Q: What does rVV10 give for C4H5BrClN3 (P-1)?
A: The cell volume V is 330.4 Å³ and the number of atoms in the cell is 28.

Task: estimate the r²SCAN result for Hf3Bi2Sb (Cmcm).
Answer: cell volume V (Z = 4) 576.0 Å³ and volume per atom 24.00 Å³

Task: estimate the LDA result for alpha-zirconium monosilicide.
Answer: cell volume V 135.4 Å³, number of atoms in the cell 8 and volume per atom 16.92 Å³

Task: estimate the r2SCAN+rVV10 result for Hf2TiSnTe6S2 (P2/m).
Answer: cell volume V (Z = 1) 350.6 Å³ and volume per atom 29.21 Å³

Task: estimate the PET-MAD-S 1.6 (machine-learned potential) result for Ag3ScGa2Se6 (I-4).
Answer: cell volume V 1238 Å³ and number of atoms in the cell 48

Q: What does r2SCAN+rVV10 give for LiCrSnSe4 (P2/m)?
A: The cell volume V (Z = 1) is 156.0 Å³.

Task: estimate the r²SCAN result for L21 Ni2ZnGe.
Answer: cell volume V (16 atoms) 188.8 Å³

Task: estimate the GGA-PBEsol result for PtNiGeSi (Pmn21).
Answer: cell volume V (8 atoms) 112.6 Å³

Q: What does MACE-MPA-0 (machine-learned potential) give for Ca3La6BC2Ga3 (C2/m)?
A: The cell volume V is 799.3 Å³ and the number of atoms in the cell is 30.

Task: estimate the r2SCAN-L result for Sc2TiS4 (Cmmm).
Answer: cell volume V 266.3 Å³, number of atoms in the cell 14 and volume per atom 19.02 Å³

Q: What does PET-OMat-S (machine-learned potential) give for Mg2Zn4S5Se (P3m1)?
A: The cell volume V (Z = 1) is 260.8 Å³ and the volume per atom is 21.73 Å³.

Q: What does MS2 give for Ba3Ta2Se9 (P21/c)?
A: The cell volume V (56 atoms) is 1618 Å³.

Task: estimate the SG4 result for Ga3Al3As2Sb4 (P3m1).
Answer: cell volume V 321.5 Å³ and number of formula units Z 1

Task: estimate the r²SCAN result for BaSc2SnO6 (R32).
Answer: cell volume V (hexagonal axes) 403.6 Å³ and number of formula units Z 3

Task: estimate the r2SCAN+rVV10 result for Cs3Hf12N16 (P-6).
Answer: cell volume V 454.8 Å³ and number of formula units Z 1

Q: What does PET-OMat-S (machine-learned potential) give for BaLa2Ag3 (P4/mmm)?
A: The cell volume V is 181.9 Å³ and the number of atoms in the cell is 6.